Simulation summary

amorphous Ti61Al39 oxide by r²SCAN+rVV10 (remark: a learned potential made the glass) → vibrational entropy at 300 K 1.84 k_B per atom, ZPE 80.8 meV per atom
glassy Si0.51Al0.39Zr0.1O0.921N0.589 by r²SCAN+rVV10 (remark: a learned potential made the glass) → vibrational entropy at 300 K 1.55 k_B per atom, ZPE 98.1 meV per atom